DFT results

According to r2SCAN+rVV10, V₈GaC₄ in C2/m has a net magnetization of 0.0 μB/atom.
According to r2SCAN+rVV10, MnPtSe₄ in C2/m has a net magnetization of 0.5 μB/atom.